Calculated properties

Task: estimate the r2SCAN+rVV10 result for tetragonal Cs2Sr2BiP in P4mm, no. 99.
Answer: energy above hull 36 meV/atom, cohesive energy 2.82 eV/atom, density 4.34 g/cm³ and formation energy with spin-orbit coupling -0.893 eV/atom

Task: estimate the r2SCAN meta-GGA result for ilmenite-type magnesium metagermanate in R-3, no. 148.
Answer: energy above hull 9 meV/atom, cohesive energy 5.16 eV/atom and density 4.96 g/cm³
When MgGeO3 (R-3) is measured, the density is 4.97 g/cm³ (ilmenite).

Q: What does r2SCAN+rVV10 give for triclinic C6H15F4NS in P-1, no. 2?
A: The energy above hull is 220 meV/atom, the cohesive energy is 3.92 eV/atom and the density is 1.58 g/cm³.

Q: What does r2SCAN meta-GGA give for monoclinic BaPdO3 in C2/m, no. 12?
A: The energy above hull is 16 meV/atom, the cohesive energy is 4.58 eV/atom and the density is 6.49 g/cm³.